Simulation summary

When magnesite (MgCO3) (R-3c) is calculated with r²SCAN+U, the volumetric mass density is 3.02 g cm⁻³. As measured, MgCO3 (R-3c) has a density of 3.01 g/cm³ (magnesite, at STP).
We ran optB86b-vdW on K₂CdI₂F₂ (I4/mmm, No. 139) and found that its net magnetization is 0.00 μB per atom.
We ran GGA-PBEsol on CoNiAl₂ (Imm2, No. 44) (remark: doubtful: it includes the strain energy of another functional's geometry) and found that its ΔE_f is -0.60 eV/atom.
We ran HSE06 on Hg₂Si₂O₅ (P1, No. 1) and found that its net magnetization is 0.00 μB per atom.
When In₄V₂O₇ (P3̄m1, No. 164) is calculated with r²SCAN+rVV10, the m*_DOS,e is 3.58 m_e, the electron effective mass in the lightest direction is 1.32 m_e, the electron effective mass in the heaviest direction is 8.69 m_e, the interband spacing to the next-higher band at the electron band edge is 0.00 eV, the hole DOS mass is 0.25 m_e and the hole effective mass in the lightest direction is 0.14 m_e.
We ran PET-MAD-S 1.6 (machine-learned potential) on LiGa2Ge (Fm-3m) and found that its ΔE_f is 0.04 eV/atom.
We ran LDA on MgZn₂Se₃ (I4̄m2, No. 119) and found that its wavenumber of the lowest-lying optical phonon at the Brillouin zone centre (negative if imaginary) is 62.37 1/cm.
When AlIBr₂ (Cm, No. 8) (temperature: 300, carriers: holes, doping: 19) is calculated with AMSET in r²SCAN with spin-orbit coupling, the μ_h (AMSET, 300 K) is 14 cm² V⁻¹ s⁻¹ and the Seebeck coefficient calculated with AMSET at 300 K and a hole concentration of 10¹⁹ cm⁻³ is 351 μV K⁻¹.
When CuPt-type InGaP₂ is calculated with HSE06, the calculated minimum direct band gap is 1.49 eV. When InGaP2 (R3m) is measured, the band gap is 1.8 eV (CuPt-ordered, 298 K, spontaneously ordered sample, approximate value).
When Tl₆Si₂O₇ (R3̄, No. 148) is calculated with r²SCAN, averaged at 300 K, the average hole effective mass is 2.88 m_e.
We ran r²SCAN+rVV10 on Mn₂CrI₃Br₄ (C2/m, No. 12) and found that its volumetric mass density is 4.53 g cm⁻³ and its E_coh is 2.91 eV/atom.
We ran GGA-PBEsol on NbMoSi4 (F222) (wavelength: 1550, thickness: 10) and found that its smallest principal plasma frequency ħω_p is 2.26 eV, its power reflection coefficient at 1550 nm is 43 %, its quasi-static Q_LSPR (−ε_1/ε_2) at 1550 nm is 0.00, its color coordinate L* is 78, its red–green coordinate a* is -2 and its b* is 2.
When arsenopyrite-type FeAsSe is calculated with r²SCAN, the average volume per atom is 15.7 A^3/atom.
When Li₂Cr₃SbO₈ (P4₃32, No. 212) is calculated with r²SCAN+U (remark: the magnetic order is undecided), the largest atomic magnetic moment is 2.41 μ_B, the μ_0M is 0.24 T and the magnetic energy difference ΔE = E_other − E_FM (lowest-energy other order) is -16 meV per magnetic atom.
We ran r²SCAN on Na₃Cu₂SbO₆ (C2/m, No. 12) and found that its volumetric mass density is 5.09 g cm⁻³, its ΔE vs. competing phases is 10 meV/atom and its E_coh is 4.01 eV/atom.
When LuInF₆ (Fm3̄m, No. 225) (gap: HSE06, wavelength: 300, thickness: 500) is calculated with an independent-particle absorption spectrum (r²SCAN, shifted to HSE06's gap), the calculated optical absorption edge minus bandgap is 0.21 eV, the refractive index at 300 nm is 1.40 and the Δn at 300 nm is 0.000.
We ran GGA-PBEsol on B₂PSb (R3m, No. 160) (+3% equibiaxial strain in (0001), other strain components zero) (remark: without LO-TO splitting) and found that its maximum zone-center phonon frequency (no LO-TO splitting) is 733 1/cm.
When In₂BP₃ (I4̄m2, No. 119) is calculated with GGA-PBE (remark: without LO-TO splitting), the maximum zone-center phonon frequency (no LO-TO splitting) is 596 1/cm.
We ran LDA on CsSrBr₃ (Cm, No. 8) (with the lattice vectors of CsSrI₃) (remark: doubtful: the cells may differ in a second way, such as a distortion that only some of them made, so their differences needn't come from the stated change) and found that its effective mass of electrons is 0.34 m_e.
We ran G0W0 from r²SCAN (with r²SCAN's spin-orbit coupling added) on KMo₂SbO₈ (P1̄, No. 2) and found that its calculated minimum direct band gap (G0W0+SOC) is 4.27 eV and its calculated direct QP gap minus fundamental QP gap (G_0W_0, SOC included) is 0.04 eV.
When KMgMoF₆ (Pmma, No. 51) is calculated with r²SCAN, the volumetric mass density is 3.44 g cm⁻³ and the E_coh is 4.62 eV/atom.
We ran r²SCAN+U on RbFeCrF6 (I-4m2) and found that its calculated minimum direct band gap is 3.11 eV.
When enargite-type Cu₃PS₄ is calculated with r²SCAN, the bulk modulus is 88 GPa.
We ran SevenNet-l3i5+D3(BJ) (machine-learned potential) on AgYF₄ (R3̄m, No. 166) and found that its elastic stiffness coefficient c44 is 13.95 GPa and its maximum zone-centre phonon frequency ω_max of the modelled cell is 426.2 1/cm.